First-principles data

When K₂VS₂F (No. 164) is calculated with DFT (r2SCAN), the unit cell volume (12 atoms) is 241.3 Å³. We ran DFT (r2SCAN) on Rh₂Pt₂Cu (No. 12) and found that its unit cell volume (Z = 2) is 139.7 Å³. When NiMnF₆ (No. 225) is calculated with r2SCAN+U, the unit cell volume is 433.3 Å³ and the number of formula units Z is 4. When NbAs₂ (No. 12) is calculated with PET-MAD-S 1.6 (machine-learned potential), the unit cell volume (12 atoms) is 220.4 Å³.